## Sn3Ge9Si2 [P1], neutral Si-on-Sn antisite (site 1 of 3), 28-atom cell, from the pure elements
r²SCAN results
formation enthalpy: 0.0 eV

## ordered Ga0.125Al0.875As0.5Sb0.5 [R3m, #160], neutral antisite Al on the As sublattice (site 4 of 4), relative to the pure elements, supercell of 48 atoms
SOGGA results
remark: doubtful: it includes the strain energy of another functional's geometry
formation enthalpy: 3.2 eV

## Ca6AgAu2 [Immm], neutral Ca vacancy, site 8l at 0 0.19 0.25, Ca-rich
r²SCAN results
formation enthalpy: 1.2 eV

## SnP [I4mm], neutral Sn vacancy, Sn-rich
r²SCAN results
formation enthalpy: 1.2 eV

## Si3CGe2 [P3m1], neutral Ge vacancy (site 2 of 2), 24-atom cell, from the pure elements
rSCAN results
remark: doubtful: it includes the strain energy of another functional's geometry
formation enthalpy: 2.4 eV

## KCrC4H4O10 [C2/m], neutral O vacancy (site 1 of 3), 40-atom cell, from the pure elements
r2SCAN+rVV10 results
remark: doubtful: it includes the strain energy of another functional's geometry
formation enthalpy: 4.2 eV

## La2BiO2 [I4/mmm, #139], neutral missing Bi atom, Bi-rich limit
r²SCAN results
formation enthalpy: 1.0 eV

## VNi5In [P4/mmm, #123], neutral missing Ni atom (12-fold site), relative to the pure elements, supercell of 28 atoms
PET-OMat-S (machine-learned potential) results
formation enthalpy: 1.9 eV

## LaCoO3 (lanthanum cobaltate) [R-3c, #167], neutral missing La atom, relative to the pure elements, supercell of 40 atoms
r²SCAN results
remark: doubtful: the cells may be in different spin or electronic states, so their differences needn't come from the stated change
formation enthalpy: 10.8 eV

## ZrPtS3Se [P3m1, #156], neutral missing Pt atom, relative to the pure elements, supercell of 24 atoms
rev-vdW-DF2 results
formation enthalpy: 3.4 eV

## Zr3N [R-3c, #167], neutral B at an interstitial site, supercell size: 32 atoms, chemical potential limit: N-rich
rev-vdW-DF2 results
remark: doubtful: it includes the strain energy of another functional's geometry
formation enthalpy: -0.7 eV

## Sc2GeSe4 [R3m, #160], neutral Li at an interstitial site, relative to the pure elements, supercell of 28 atoms
rev-vdW-DF2 results
remark: doubtful: it includes the strain energy of another functional's geometry
formation enthalpy: -1.8 eV

## CsCl2 [I4/mmm, #139], neutral Ar at an interstitial site, supercell size: 30 atoms, chemical potential limit: Cl-rich
r²SCAN results
formation enthalpy: 0.2 eV

## Ga6Al2NP7 [Pm, #6], neutral missing Ga atom (site 4 of 6), relative to the pure elements, supercell of 32 atoms
rMS-RPBEl results
remark: doubtful: it includes the strain energy of another functional's geometry
formation enthalpy: 4.4 eV

## RbNa2Cu3P2 [R-3m], neutral P vacancy, 32-atom cell, from the pure elements
DFT-LDA results
remark: doubtful: it includes the strain energy of another functional's geometry
formation enthalpy: 3.0 eV

## zinc orthosilicate-II, neutral missing O atom, O-rich limit
r²SCAN results
formation enthalpy: 5.4 eV